FeO4 in I-42m, pressurized to 6 GPa by rVV10 -> min. optical phonon freq. at Γ (imag. as negative) 114.8 cm^-1
Ba3GeO5 in R3m by r2SCAN shifted to the HSE06 gap -> n(E ⊥ c) at 589 nm 1.85, index of refraction for c-polarized light (589 nm) 1.84; vs expt.: Ba3GeO5 (tetragonal): refractive index = 1.91 (at 589 nm, greatest principal value), refractive index = 1.9 (at 589 nm, least principal value)